DFT results

Within LAK, CsIBr$_6$ [C2/m, no. 12] (remark: doubtful) is found to have a mean electron mass of 0.39 m_e. Within PBEsol, In$_5$P$_4$Sb [I$\bar{4}$, no. 82] is found to have a bulk modulus of 61 GPa. Within PBEsol, Ba$_2$AlNbO$_6$ [P4/mmm, no. 123] is found to have a lowest optical phonon at the zone centre (negative if imaginary) of 56.47 cm⁻¹. Within HSE06, AlB2-type ScB$_2$ (remark: doubtful: it includes the strain energy of another functional's geometry) is found to have an energy of formation of -0.91 eV/atom. Measurements on it find a formation enthalpy of -307 kJ/mol (AlB2 type, solution calorimetry). Tl$_2$TeOF$_4$ [Cmcm, no. 63] was studied in r²SCAN+rVV10, where its electron mass (along c) equals 0.33 m_e, its electron mass (along a) equals 0.60 m_e and its electron mass (along b) equals 1.8 m_e. Within r²SCAN, Y$_7$Ta$_3$O$_{18}$ [P$\bar{1}$, no. 2] is found to have a shear modulus of 87.8 GPa, a Young's modulus of 225 GPa, a Poisson ratio of 0.28, a density of 6.76 g/cm³, a hydrostatic bulk modulus of 168 GPa and a universal anisotropy index of 0.32. RbSi$_2$BO$_6$ [P2$_1$2$_1$2$_1$, no. 19] was studied in r²SCAN shifted to the HSE06 gap, where its refractive index at long wavelengths equals 1.56, its electronic permittivity equals 2.44, its refractive index at 589 nm equals 1.57, its birefringence at long wavelengths equals 0.001, its birefringence at 589 nm equals 0.001 and its Abbe number equals 91. A (110)-oriented surface of La$_3$IrO$_6$ [P2$_1$/c, no. 14] was studied in r²SCAN (remark: may be polar), where its surface energy equals 1.00 J/m2. MgOs$_3$B$_4$ [Cmcm, no. 63] was studied in HSE06 + spin-orbit coupling, where its undoped Seebeck coefficient (300 K) equals -1 μV/K, its undoped Seebeck coefficient (600 K) equals -3 μV/K and its undoped Seebeck coefficient (900 K) equals -3 μV/K. Within r²SCAN, Mg$_2$NaInSe$_4$ [Cm, no. 8] is found to have a mean electron mass of 0.22 m_e. NiAsTe [P3m1, no. 156] was studied in HSE06 (remark: doubtful: it includes the strain energy of another functional's geometry), where its energy of formation equals -0.16 eV/atom. Pb$_4$Te$_3$S [P4/mmm, no. 123] was studied in r²SCAN+rVV10 shifted to the HSE06 gap, where its refractive index at long wavelengths equals 4.52, its electronic permittivity equals 20.4, its refractive index at 589 nm equals 6.91, its birefringence at long wavelengths equals 0.046, its birefringence at 589 nm equals 0.016 and its onset of direct absorption at 1 per μm equals 1.09 eV. Within r²SCAN+rVV10, Ca$_2$MgSb$_2$ [Cmc2$_1$, no. 36] is found to have an elastic constant (C11) of 96.1 GPa, an elastic constant (C12) of 32.2 GPa, an elastic constant (C13) of 27.2 GPa, an elastic constant (C22) of 71.5 GPa, an elastic constant (C23) of 23.2 GPa and an elastic constant (C33) of 32.3 GPa. Within PBEsol, TiTe [Pnma, no. 62] is found to have a density of states within about 0.4 eV of the Fermi level of 0.736 states/eV per atom and a highest zone-centre vibration of the computed cell of 258.4 cm⁻¹. Within HSE06, K$_2$NaGaBr$_4$ [P2/m, no. 10] is found to have a calculated least direct gap of 4.20 eV and a calculated band gap with spin-orbit coupling of 4.05 eV. Within HSE06, Lu$_2$(CN$_2$)$_3$ [R32, no. 155] is found to have a calculated band gap of 4.93 eV. CoPdAu2Sn4 [C2/m] (-2.4% biaxial strain in the (100) plane) was studied in SG4, where its density of states within about 0.2 eV of the Fermi level equals 0.549 states/eV per atom. Sr$_2$FeF$_6$ [P2$_1$/c, no. 14] was studied in r²SCAN+U, where its vibrational free energy (50 K) equals 42 meV/atom, its vibrational free energy (100 K) equals 39 meV/atom, its vibrational free energy (200 K) equals 24 meV/atom, its vibrational free energy (298 K) equals 0.0 meV/atom, its vibrational free energy (600 K) equals -115 meV/atom and its vibrational free energy (1000 K) equals -326 meV/atom. Within r²SCAN, Sn$_3$Ge$_5$ [Cm, no. 8] ((001) biaxial strain, ε$_∥$ = +3%, ε$_⊥$ = 0) is found to have a lowest optical phonon at the zone centre (negative if imaginary) of 47.20 cm⁻¹. Pnma LaScO3(001) on Imma NiFe2O4(100) [spinel (110)] was studied in r²SCAN+rVV10 with HSE06 band edges, where its valence offset (film less substrate) equals -1.18 eV and its conduction offset (film less substrate) equals 2.14 eV. Al$_2$AsP [P$\bar{4}$m2, no. 115] was studied in r²SCAN, where its mean on site force constant (Al) equals 170 N/m, its mean on site force constant (As) equals 187 N/m and its mean on site force constant (P) equals 188 N/m. Pr$_2$MgFeO$_6$ [C2/m, no. 12] was studied in r²SCAN, where its bulk modulus equals 155 GPa. C$_{14}$H$_{10}$CdN$_{12}$S$_2$ [P2$_1$/c, no. 14] was studied in HSE06, where its calculated least direct gap equals 3.28 eV and its calculated band gap with spin-orbit coupling equals 3.24 eV. Within r²SCAN+rVV10, LiBiSe$_2$ [R$\bar{3}$m, no. 166] is found to have a binding energy of a hydrogen-like donor of 0.7 meV, an orbital radius of a hydrogen-like donor of 131.2 Å and a static permittivity that screens a point charge of 82.6. Within r²SCAN, La$_3$Cu$_2$In$_9$ [Immm, no. 71] (remark: metallic, and in good metals electrons carry most of the heat) is found to have a bulk over shear modulus of 1.96, a longitudinal sound speed of 3.73 km/s, a transverse sound speed of 2.05 km/s, a mean sound speed of 2.29 km/s, a Debye temperature of 234 K and a minimum lattice thermal conductivity of 0.51 W/(m K). O on S's site in pyrite-type RuS2 [Pa-3] was studied in r²SCAN with HSE06 band edges, where its transition level above valence band (+2/0) equals 0.20 eV and its transition level below conduction band (+2/0) equals 1.53 eV. Ti$_3$C$_2$ [P$\bar{3}$m1, no. 164] was studied in r²SCAN, where its density equals 4.61 g/cm³, its cohesive energy equals 6.70 eV/atom and its states at Fermi level equals 0.589 per eV per atom. CsLiGd2S4 [Cmcm] was studied in r²SCAN+rVV10, where its volume equals 25.1 Å³/atom. WCu [P$\bar{1}$, no. 2] was studied in HSE12s, where its density of states within about 0.4 eV of the Fermi level equals 0.480 states/eV per atom. RbMgSbSe$_3$ [P2$_1$/m, no. 11] was studied in r²SCAN+rVV10, where its calculated least direct gap with spin-orbit coupling equals 1.65 eV. PbTiO$_3$ [C2/m, no. 12] was studied in r²SCAN+rVV10, where its energy above hull equals 66 meV/atom, its cohesive energy equals 5.85 eV/atom, its density equals 7.37 g/cm³ and its formation energy with spin-orbit coupling equals -2.479 eV/atom. As measured, PbTiO3 (P4mm) has a density of 7.9 g/cm³ (single crystal). As measured, PbTiO3 (macedonite, P4mm) has a formation enthalpy of -1198.7 kJ/mol, or -2.4847 eV/atom (298.15 K). Dy$_3$CdO$_2$(BH$_4$)$_2$Br$_4$F [P3, no. 143] was studied in r²SCAN+rVV10 (remark: or more), where its electron mass in the heaviest direction equals 50 mₑ and its hole mass in the heaviest direction equals 50 mₑ.